## Ag2YGaGeO6 (#5), at 6 GPa
DFT-HSE06 results
mean electron mass: 0.45 m_e

## F-43m BP(110)/Pa-3 SrN2O6(110)
r²SCAN+rVV10 results
work of separation: 0.679 J/m²
shortest distance across: 1.52 Å
interface dipole: 1.01 eV